Computed values

- rhombohedral WSSe [#160], 2D form, 3L: PBE+D3(BJ) cleavage energy Ecl 0.7 J/m^2